DFT results

Rb2TiB2O6 in R-3m, spin polarisation off | r2SCAN+rVV10 | bulk elastic modulus 88 GPa
ScGaSnO5 in P2/m | SevenNet-l3i5 (machine-learned potential) | lowest ω_opt(Γ) (< 0 if imaginary) 57.86 cm⁻¹
GaRhLi2 in F-43m | PBEsol | bulk elastic modulus 92 GPa
ErSCl in Pmmn | r2SCAN+rVV10 (remark: without LO-TO splitting) | top zone-centre optical mode 323 cm⁻¹
ordered CdSe0.2Te0.8 in R3m, (010) surface, 4.6 Å slab | PBE | surface energy σ 0.16 J/m²
BiAsO4 in I41/a | r2SCAN, of the electrons alone, at long wavelengths | refractive index 2.230 | birefringence magnitude 0.037 [measured: refractive index = 2.2 (tetrarooseveltite, scheelite type, at 589 nm, mean index)]
K2LiAlP2 in Ibam | r2SCAN+rVV10 | pressure coefficient of the mean refractive index 2.02 10⁻³ per GPa | maximum stress-optic coefficient 16.91 per TPa | highest AO figure of merit for longitudinal acoustic waves 4.00 10⁻¹⁵ s³/kg | max. Brillouin FOM (n⁷p²/ρv) 211.1 10⁻⁹ m² s/kg
fluorite-type CoSi2, neutral Co vacancy, simulation box of 24 atoms | PBEsol | avg. 1NN radial relaxation around the defect (+ outward, − inward) -0.023 Å | maximum atomic displacement in the host lattice 0.023 Å